Computed values

1. Sc3SbTe2 [R-3m, no. 166]: Meep, on r²SCAN+rVV10 wire-grid polarizer extinction ratio at 193 nm 22.6 dB, wire-grid transmittance T at λ = 193 nm 29 %
2. La2Pd11Ga3Th4O10 [Cmce, no. 64]: Meep, on r²SCAN wire-grid polarizer extinction ratio at 193 nm 34.7 dB, wire-grid transmittance T at λ = 193 nm 30 %
3. Fe2GeS4 (iron thiogermanate) [P-42m, no. 111]: Meep, on r²SCAN with the gap of HSE06 wire-grid polarizer extinction ratio at 193 nm 34.3 dB, wire-grid transmittance T at λ = 193 nm 30 %
4. Sc3InO2 [Pmmn]: Meep, on r²SCAN wire-grid polarizer extinction ratio at 193 nm 10.0 dB, wire-grid transmittance T at λ = 193 nm 23 %